Simulation summary

Task: estimate the DFT (PBEsol) result for HfSc2B6 (hafnium scandium boride) (P6/mmm).
Answer: cell volume (Z = 1) 87.96 Å³

Q: What does MACE-MPA-0 (machine-learned potential) give for Ba2CuTeO6 (I4/mmm) (remark: doubtful: it relaxed to a cell whose proportions differ from the given one's by over 8%)?
A: The volume of the unit cell is 290.6 Å³ and the number of atoms in the cell is 20.

Q: What does vdW-DF2 give for Tl2O2FI (Pmm2)?
A: The conventional cell volume is 136.1 Å³ and the number of formula units Z is 1.

Task: estimate the r2SCAN meta-GGA result for NaLiPtCuSn2 (P21/c).
Answer: unit cell volume (Z = 4) 484.1 Å³

Q: What does rev-vdW-DF2 give for InGaS3 (R3m)?
A: The volume of the conventional unit cell (hexagonal axes) is 310.0 Å³, the number of formula units Z is 3 and the volume per atom is 20.67 Å³.

Task: estimate the DFT (PBEsol) result for MgRu2Sn2 intermetallic (P4/mbm).
Answer: cell volume V (10 atoms) 176.1 Å³ and volume per atom 17.61 Å³

Task: estimate the r2SCAN meta-GGA result for BaIn4Se7 (barium indium selenide) (Pc).
Answer: conventional cell volume 755.0 Å³ and number of formula units Z 2

Q: What does r2SCAN+rVV10 give for NaLuOsH6 (sodium lutetium osmium hydride) (F-43m)?
A: The cell volume V is 326.9 Å³ and the number of atoms in the cell is 36.

Task: estimate the DFT (PBEsol) result for MgCd2TeO6 (Fm-3m).
Answer: unit cell volume 468.7 Å³, number of formula units Z 4 and volume per atom 11.72 Å³

Q: What does r2SCAN+U give for Na4WO5 (sodium tungsten oxide) (P-1)?
A: The unit cell volume (Z = 2) is 237.8 Å³ and the volume per atom is 11.89 Å³.

Q: What does DFT-LDA give for TiNbSi2 (titanium niobium silicide) (Pmmm)?
A: The volume of the conventional unit cell (Z = 1) is 58.28 Å³.

Task: estimate the rev-vdW-DF2 result for Ti3VSe8 (titanium vanadium selenide) (P-3m1).
Answer: cell volume V 251.5 Å³, number of formula units Z 1 and volume per atom 20.96 Å³